r2SCAN+rVV10 run on KLuO2 [R-3m, rhombohedral] finished: unit cell volume (hexagonal axes, Z = 3) = 180.1 Å³, volume per atom = 15.01 Å³
r²SCAN run on Ba3F8 [Cm, monoclinic] finished: unit cell volume (Z = 2) = 388.1 Å³
r²SCAN run on AuCdGa [P-62m, hexagonal] finished: unit cell volume (Z = 3) = 171.3 Å³
r²SCAN run on CrCuAlSi [P4/nmm, tetragonal] finished: unit cell volume = 99.44 Å³, number of formula units Z = 2, volume per atom = 12.43 Å³
r2SCAN+rVV10 run on LiRhPb4 [I4/mcm, tetragonal] finished: unit cell volume (24 atoms) = 561.1 Å³
r2SCANh run on LiBi2SbO6 [R3] finished: unit cell volume (hexagonal axes) = 395.7 Å³, number of atoms in the cell = 30
r2SCAN+D3(BJ) run on C7H3F2P [P2_1/m, monoclinic] finished: unit cell volume (Z = 2) = 337.7 Å³
r²SCAN run on Ti6Mn6Co3Ga2Si [P-3m1, trigonal] finished: unit cell volume = 245.7 Å³, number of formula units Z = 1
r²SCAN run on Zr5NbAu2 [P-4m2] finished: unit cell volume = 162.3 Å³, number of atoms in the cell = 8
r²SCAN run on AgPd5 [C2/m] finished: unit cell volume (Z = 2) = 184.0 Å³
r²SCAN run on NaAgI2 [R-3m, rhombohedral] finished: unit cell volume (hexagonal axes, Z = 3) = 502.3 Å³
r2SCAN+rVV10 run on HfOSe [P2_13, cubic] finished: unit cell volume (12 atoms) = 193.7 Å³